Calculated properties

Formula  Symmetry  Method  Remark  Result
Cu3Hf2Sc  P4/mmm, no. 123  PBEsol  -  unit cell volume 98.43 Å³; number of formula units Z 1
SnCdNaK  F-43m, no. 216  r2SCAN  -  unit cell volume (16 atoms) 432.1 Å³; volume per atom 27.01 Å³
Ta4GeC3  P-43m, no. 215  r2SCAN  -  unit cell volume 129.0 Å³; number of formula units Z 1; volume per atom 16.13 Å³
VSn4S4Se6  P3m1  r²SCAN+rVV10  -  unit cell volume 359.9 Å³; number of atoms in the cell 15
GaInN2  P-4m2, no. 115  revPBE  -  unit cell volume 56.78 Å³; number of formula units Z 1
simple cubic P  -  SCAN+rVV10  -  unit cell volume 14.21 Å³; number of atoms in the cell 1
AgLuRb2Cl6  Fm-3m, no. 225  TM  -  unit cell volume (Z = 4) 1140 Å³; volume per atom 28.49 Å³
Cd3SbCl3  Pm, no. 6  vdW-DF3-opt2  -  unit cell volume 225.8 Å³; number of atoms in the cell 7
Al7Ni5  Amm2, no. 38  HSE06  -  unit cell volume 309.9 Å³; number of atoms in the cell 24; volume per atom 12.91 Å³
B2 FeCo  -  PET-OMat-S (machine-learned potential)  -  unit cell volume (Z = 1) 22.96 Å³
Al3Cu  R-3m, no. 166  PBEsol  -  unit cell volume (hexagonal axes, 12 atoms) 179.7 Å³
NaAgHgSiSeTe3  P1  SG4  -  unit cell volume 230.4 Å³; number of formula units Z 1
BaBi2Te4  R-3m  rev-vdW-DF2  -  unit cell volume (hexagonal axes) 780.8 Å³; number of atoms in the cell 21; volume per atom 37.18 Å³
Ti2SnSr3O9  P-3m1, no. 164  LDA  -  unit cell volume 179.7 Å³; number of atoms in the cell 15
In4Y2LaBa  P4/mmm, no. 123  PBE  -  unit cell volume (Z = 1) 243.7 Å³; volume per atom 30.46 Å³
BOF  Amm2, no. 38  r2SCAN  -  unit cell volume (Z = 2) 66.30 Å³
AlScGa2O6  P4/mmm, no. 123  SevenNet-0 (machine-learned potential)  -  unit cell volume (10 atoms) 118.3 Å³
h-ScN  -  WC  -  unit cell volume (4 atoms) 52.67 Å³; volume per atom 13.17 Å³
YGaI  P-3m1  r²SCAN+rVV10  -  unit cell volume 171.6 Å³; number of formula units Z 2; volume per atom 28.60 Å³
Nb3ZrTi2N6  P4/mmm  HSE06  -  unit cell volume (12 atoms) 124.7 Å³
WPb3S4Se4  R3m  r2SCAN  -  unit cell volume (hexagonal axes, 36 atoms) 1124 Å³
Al4InSb5  Imm2, no. 44  PBEsol  -  unit cell volume 605.9 Å³; number of formula units Z 2
Mo2CoNi  Pmmm  SevenNet-l3i5 (machine-learned potential)  -  unit cell volume (Z = 1) 52.34 Å³
Tl4F3Br  Pmmm, no. 47  HSE06  -  unit cell volume 217.0 Å³; number of formula units Z 1
NiIrPt2Si4  Pm, no. 6  PET-MAD-S 1.6 (machine-learned potential)  -  unit cell volume (Z = 1) 113.1 Å³
Fe2Y5Te2  Cmcm, no. 63  r2SCAN  -  unit cell volume 926.3 Å³; number of atoms in the cell 36
WSnSe5  I4mm, no. 107  PBE  -  unit cell volume 665.0 Å³; number of formula units Z 2; volume per atom 47.50 Å³
BiSb3S3Te3  Cm, no. 8  rev-vdW-DF2  -  unit cell volume 581.4 Å³; number of atoms in the cell 20
ZnCdSe2  P-4m2  PET-OMAD-S (machine-learned potential)  -  unit cell volume 100.5 Å³; number of atoms in the cell 4
Se  Pmma, no. 51  vdW-DF-cx  doubtful: it relaxed to a cell whose proportions differ from the given one's by over 8%  unit cell volume 88.47 Å³; number of atoms in the cell 4
Sn2P2O7  P-1, no. 2  r²SCAN+rVV10  -  unit cell volume (Z = 2) 337.3 Å³
LaVO4  P21/c  r²SCAN+rVV10  -  unit cell volume 330.0 Å³; number of atoms in the cell 24